Simulation summary

When KNbS6 in Cc is calculated with r²SCAN, the average Bader volume of K is 21.7 Å³, the average Bader volume of Nb is 11.6 Å³ and the average Bader volume of S is 26.5 Å³.
When Sc2Se in P-3m1 is calculated with r²SCAN, the average Bader volume of Sc is 19.9 Å³ and the average Bader volume of Se is 28.1 Å³.
We ran r²SCAN+rVV10 on MoS2 in P-6m2 and found that its average Bader volume of Mo is 12.4 Å³ and its average Bader volume of S is 21.8 Å³.
When Ag4Sb3S8 in R-3m is calculated with r²SCAN, the average Bader volume of Ag is 20.0 Å³, the average Bader volume of Sb is 18.3 Å³ and the average Bader volume of S is 25.4 Å³.
When CsMg4Mn6O15 in Im-3m is calculated with r²SCAN+U, the average Bader volume of Cs is 30.4 Å³, the average Bader volume of Mg is 4.6 Å³, the average Bader volume of Mn is 7.1 Å³ and the average Bader volume of O is 13.1 Å³.
When Zn3Al2S6 in R3 is calculated with r²SCAN, the average Bader volume of Zn is 13.0 Å³, the average Bader volume of Al is 5.3 Å³ and the average Bader volume of S is 29.7 Å³.
We ran r²SCAN on LaC2IO6 in C2/c and found that its average Bader volume of La is 18.9 Å³, its average Bader volume of C is 2.9 Å³, its average Bader volume of I is 35.1 Å³ and its average Bader volume of O is 15.3 Å³.
When CaInGaF6 in P312 is calculated with r²SCAN, the average Bader volume of Ca is 12.2 Å³, the average Bader volume of In is 31.1 Å³, the average Bader volume of Ga is 6.5 Å³ and the average Bader volume of F is 16.9 Å³.